Simulation summary

r2SCAN meta-GGA run on Zn5Cu5Y2 in Pmmm, orthorhombic finished: absorptive part of the interband relative permittivity at 0.5 eV = 110, absorptive part of the interband relative permittivity at 0.75 eV = 51, absorptive part of the interband relative permittivity at 1 eV = 23, absorptive part of the interband relative permittivity at 1.25 eV = 19, absorptive part of the interband relative permittivity at 1.5 eV = 15, absorptive part of the interband relative permittivity at 2 eV = 7.2
r2SCAN with spin–orbit coupling run on Pd9CoMg2 in P4/mmm, tetragonal finished: orbital moment of Co for c-axis magnetisation = 0.080 μB, orbital moment of Co for a-axis magnetisation = 0.079 μB